Simulation summary

We ran DFT-r2SCAN on Mn2Ir5GaB2 (manganese iridium gallium boride) (#127) and found that its Mn 3d orbital occupancy per atom is 5.5, its band center ε_3d − E_F of occupied Mn states is -2.84 eV, its Ir 5d orbital occupancy per atom is 8.0, its band center ε_5d − E_F of occupied Ir states is -3.39 eV, its Ga 4s orbital occupancy per atom is 1.1 and its band center ε_4s − E_F of occupied Ga states is -8.05 eV. When MnFe4IrSi2 (manganese iron iridium silicide) (#115) is calculated with DFT-r2SCAN, the Mn 3d orbital occupancy per atom is 6.0, the band center ε_3d − E_F of occupied Mn states is -2.26 eV, the Fe 3d orbital occupancy per atom is 6.8, the band center ε_3d − E_F of occupied Fe states is -2.60 eV, the Ir 5d orbital occupancy per atom is 8.2 and the band center ε_5d − E_F of occupied Ir states is -4.02 eV. When the Zr-Pt-Ga compound ZrPt5Ga (#123) is calculated with DFT-r2SCAN, the Ga 4p orbital occupancy per atom is 2.4 and the band center ε_4p − E_F of occupied Ga states is -3.90 eV. We ran DFT-r2SCAN on the Mn-Pd-Pt compound Mn4Pd4Pt5 (#87) and found that its Mn 3d orbital occupancy per atom is 5.4, its band center ε_3d − E_F of occupied Mn states is -3.09 eV, its Pd 4d orbital occupancy per atom is 9.4, its band center ε_4d − E_F of occupied Pd states is -2.82 eV, its Pt 5d orbital occupancy per atom is 9.1 and its band center ε_5d − E_F of occupied Pt states is -3.26 eV. When the Ce-Ag-Pb compound CeAgPb (#186) is calculated with DFT-r2SCAN, the Pb 6s orbital occupancy per atom is 1.5, the band center ε_6s − E_F of occupied Pb states is -8.96 eV, the Pb 6p orbital occupancy per atom is 3.1 and the band center ε_6p − E_F of occupied Pb states is -1.98 eV. When CsGdMgS3 (cesium gadolinium magnesium sulfide) (#63) is calculated with r²SCAN+rVV10, the Cs 5p orbital occupancy per atom is 6.0, the cesium 5p band centre (filled states only, valence band top at zero) is -7.35 eV, the Gd 5d orbital occupancy per atom is 1.8, the Gd 4f orbital occupancy per atom is 7.1, the gadolinium 4f band centre (filled states only, valence band top at zero) is -3.73 eV and the S 3p orbital occupancy per atom is 5.1. When the Ta-Nb compound Ta9Nb2 (#12) is calculated with DFT-r2SCAN, the Ta 5d orbital occupancy per atom is 4.0, the band center ε_5d − E_F of occupied Ta states is -1.69 eV, the Nb 4d orbital occupancy per atom is 4.4 and the band center ε_4d − E_F of occupied Nb states is -1.70 eV. When LaMnTeO6 (C2/c) is calculated with r²SCAN+U, the La 5d orbital occupancy per atom is 1.0, the lanthanum 5d band centre (filled states only, valence band top at zero) is -4.15 eV, the La 4f orbital occupancy per atom is 0.2, the lanthanum 4f band centre (filled states only, valence band top at zero) is -3.01 eV, the Mn 3d orbital occupancy per atom is 4.9 and the manganese 3d band centre (filled states only, valence band top at zero) is -3.88 eV.